First-principles data

* NaCd₄As₃ in R-3m: r2SCAN energy above hull 0.0 meV/atom, cohesive energy 2.06 eV/atom, states at Fermi level 0.005 per eV per atom, unenhanced Sommerfeld coefficient 0.088 mJ/(mol K²), density 5.90 g/cm³